DFT results

- Ta6CN2 in P-31m: r²SCAN mean interband ε2 from 800 to 2500 nm 25
- SnV4O12 in C2: r²SCAN (remark: signs depend on the cell's orientation) piezoelectric stress coefficient (e34) 0.16 C/m², piezoelectric stress coefficient (e36) -0.15 C/m²
- ScNi2Si2 in I4/mmm, neutral Sc vacancy, scandium-rich environment: r²SCAN unrelaxed formation energy 4.33 eV, change of net moment 0.0 μB
- Tl4SnTe3 in I4/mcm: r²SCAN+rVV10 mean electron mass 0.09 electron masses